Task: estimate the HSE06 hybrid DFT result for S migration by the vacancy mechanism in BN in F-43m (zinc-blende, on N's site, paired with a vacancy of N, charge +2).
Answer: migration barrier (in all three dimensions) 7.32 eV and top of the highest hop in which the guest moves 5.52 eV

Q: What does r2SCAN with HSE06 band edges give for Cl on O's site in Zn3BeO4 in Pmn21 (site 4b at 0.22 0.68 0.6, in the growth that favours it most) (remark: further charges may be stable)?
A: The formation energy with Fermi level at valence band top (charge +1) is -1.44 eV and the formation energy with Fermi level at valence band top (charge 0) is 1.99 eV.

Task: estimate the r2SCAN+rVV10 result for trigonal TiS$_2$ (titanium(IV) sulfide) in #164.
Answer: exfoliation energy 21.1 meV/Å², exfoliation energy 71 meV/atom, layer ionisation energy 6.08 eV and layer electron affinity 5.79 eV

Task: estimate the r2SCAN meta-GGA result for orthorhombic intermetallic Sc$_6$FeCu$_5$ in #71.
Answer: formation energy -0.2 eV per atom

Task: estimate the PBEsol+SOC result for tetragonal neptunium nickel silicide NpNi$_2$Si$_2$ in #139 (+2.25% biaxial strain parallel to (110)) (remark: doubtful: the average over energy may be far from the value at the Fermi level itself, and can even change the other way).
Answer: density of states within about 0.4 eV of the Fermi level 1.478 states/eV per atom

Task: estimate the r2SCAN meta-GGA result for hexagonal vanadium gold gallium carbide V$_4$AuGaC$_2$ in #187.
Answer: bulk modulus 199 GPa

Q: What does r2SCAN meta-GGA give for monoclinic yttrium magnesium germanide Y$_4$Mg$_7$Ge$_6$ in #12?
A: The resistivity times mean free path along worst axis is 73.7 ×10⁻¹⁶ Ω m² and the spin polarisation of current is 4 %.

Q: What does DFT (PBEsol) give for monoclinic TeSe$_3$O$_8$ in #5?
A: The volume is 14 Å³ per atom.

Task: estimate the HSE06 hybrid DFT result for tetragonal intermetallic BaAuIn$_3$ in #107 (+2% equibiaxial strain in (110), other strain components zero).
Answer: lowest optical phonon at the zone centre (negative if imaginary) 45.40 cm⁻¹

Q: What does r2SCAN meta-GGA give for hexagonal scandium tantalum nitride Sc$_3$TaN$_4$ in #194?
A: The volume is 11 Å³ per atom.

Q: What does r2SCAN meta-GGA give for monoclinic copper scandium sulfide CuSc$_5$S$_4$ in #12?
A: The bulk modulus is 97 GPa.

Q: What does PET-OMAD-S (machine-learned potential) give for TiMoSiGe in Pmm2?
A: The volume is 15 Å³ per atom.